First-principles data

According to r²SCAN, BaGeO6Te (P-6c2) has an average longitudinal optical (LO) phonon energy of 55 meV.

According to r²SCAN, BiRh3Te5 (P2/m) has a ρ × λ (worst axis) of 34.5 ×10⁻¹⁶ Ω m².

According to r²SCAN+rVV10 shifted to the HSE06 gap, CsZnAuS2 (Cmme) has a long-wavelength limit of the optical refractive index n∞ of 2.31, a high-frequency dielectric constant of 5.32, a real refractive index (589 nm) of 2.45, a zero-frequency electronic birefringence Δn(0) of 0.204, a birefringence Δn at 589 nm of 0.330 and a direct optical absorption onset E_onset at 1 μm⁻¹ of 2.80 eV.

At the GGA-PBEsol level, a (20-23)-oriented surface of N6Ta5 (P63/mcm) shows a surface energy γ of 2.44 J m⁻².

At the r²SCAN with HSE06 band edges level, Va_V in LaO9V3 (P21/m) (at (0.74, 0.25, 0.35), Wyckoff 2e, for the growth condition that minimizes the defect's E_f) shows a defect formation energy E^f for a mid-gap Fermi level of 4.84 eV.

According to r²SCAN, the (110) surface of Ca2InGaN2 (P4mm) (ending in Ca2InGaN2 over Ca2InGaN2) has an isotropic surface stress f (tensile positive) of 1.7 N/m.

According to GGA-PBEsol, AsCsF6Rb2 (R3) has a Debye temperature ΘD from the average sound velocity of 179.4 K.

According to r²SCAN, Ba2AuZn2 (C2/m) has a calculated energy gap including spin-orbit interaction of 0.00 eV.